{"formula": "Zn2SSe", "sg": "P3m1", "xc": "r2SCAN", "unit cell volume [Å³]": 84.56, "number of formula units Z": 1, "volume per atom [Å³]": 21.14}
{"formula": "zinc-blende AlP", "xc": "LDA", "unit cell volume [Å³]": 160.7, "number of atoms in the cell": 8}
{"formula": "fcc Sn", "xc": "GFN1-xTB (tight binding)", "volume of the unit cell [Å³]": 80.61, "number of atoms in the cell": 4}
{"formula": "MgCdSnCl6", "sg": "P-31c", "xc": "r2SCAN+rVV10", "unit cell volume (18 atoms) [Å³]": 455.4, "volume per atom [Å³]": 25.30}